{"formula": "C49-TiSi2 on a Ge(110) substrate", "xc": "r²SCAN with HSE06 band edges", "electron injection barrier [eV]": 0.556, "hole injection barrier [eV]": 0.0967}